Simulation summary

With DFT (r2SCAN), we obtain for LuFe2SiC (space group Cmcm) a ρ of 8.35 g/cm3, a signed distance to the hull of all other phases (positive above) of -21 meV per atom, a cohesive energy (E_coh) of 5.64 eV atom⁻¹ and a N(E_F) of 0.33 per eV per atom.
Calculations on YAgTe2 (space group P212121) with DFT (r2SCAN) yield a ρ of 6.243 g/cm3, a mean NN distance of 2.909 Å, a lattice parameter a of 4.584 Å, a cell length b of 7.155 Å, a lattice constant c of 14.66 Å and a mean distance between the tellurium site and the 5 closest atoms of 3.005 Å. In the lab, YAgTe2 (trigonal, CuScS2 type, P3m1) shows a density of 6.6 g/cm³ (X-ray).
Calculations on LiErCl4 (space group P2/c) with r2SCAN+rVV10 yield a ρ of 3.73 g/cm3 and a signed distance to the hull of all other phases (positive above) of 8 meV per atom.
With DFT (r2SCAN), we obtain for CdGa2SiN4 (space group R-3) a ρ of 4.06 g/cm3 and a cohesive energy (E_coh) of 4.22 eV atom⁻¹.
With r2SCAN+rVV10, we obtain for C12H8Br2CoN4 (space group Pnnm) a ρ of 2.09 g/cm3.
With DFT (r2SCAN), we obtain for CuGaSi2 (space group P3m1) a ρ of 4.47 g/cm3, a signed distance to the hull of all other phases (positive above) of 47 meV per atom, a cohesive energy (E_coh) of 4.03 eV atom⁻¹ and a N(E_F) of 0.16 per eV per atom.
Calculations on Si2Se (space group Imma) with r2SCAN+rVV10 yield a ρ of 3.27 g/cm3, a signed distance to the hull of all other phases (positive above) of 146 meV per atom and a cohesive energy (E_coh) of 4.22 eV atom⁻¹.
With DFT (r2SCAN), we obtain for Rh3Al5 (space group Cmmm) a ρ of 6.64 g/cm3, a signed distance to the hull of all other phases (positive above) of 106 meV per atom, a cohesive energy (E_coh) of 5.13 eV atom⁻¹ and a N(E_F) of 0.35 per eV per atom.